compound	space group	method	result
CuAg2W	I4/mmm	PBEsol	unit cell volume 120.2 Å³; number of atoms in the cell 8
NiCr4AgTe8	F-43m	PBEsol	unit cell volume (Z = 4) 1354 Å³
In2AgY2	Amm2	r²SCAN	unit cell volume 247.0 Å³; number of atoms in the cell 10
VNi5	P-62m	HISS	unit cell volume 62.91 Å³; number of atoms in the cell 6